At the r²SCAN+rVV10 level, h-FeO3Y (P63/mmc, #194) shows a theoretical density of 5.15 g cm⁻³, a ΔE vs. competing phases of 54 meV per atom and a cohesive energy Ec of 6.38 eV per atom. In experiments on FeO3Y (perovskite, Pnma), the density is 5.667 g/cm³ (from unit-cell volume).
According to GGA-PBE, AlCdIrS4 (Imma, #74) has a theoretical density of 5.58 g cm⁻³, a ΔE vs. competing phases of -21 meV per atom and a cohesive energy Ec of 4.13 eV per atom.